Calculated properties

Crystal, Space group, System, Functional, Remark, Result
Al4B6O15, R3, -, r²SCAN0, -, heat of formation -2.9 eV per atom
tetragonal Mn2CoAu(1 1 0) surface, P4/mmm, 6.3 Å thin film, GGA-PBE, not the ground state; doubtful: it includes the strain energy of another functional's geometry, γ_surf 1.5 J m-2
rhombohedral KSnP, R3m, -, r²SCAN+rVV10, -, mass density 3.59 g/cc; formation energy with respect to competing phases 8 meV per atom; cohesive energy E_c 3.10 eV per atom
tetragonal ScNiAl5, P4/mmm, -, r²SCAN, -, net spin moment 0.0 Bohr magnetons per atom